| compound | space group | functional | magnetic moment per formula unit [μB] |
|---|---|---|---|
| Cu₂ScInS₄ | I4̄2m | r2SCAN | 0.00 |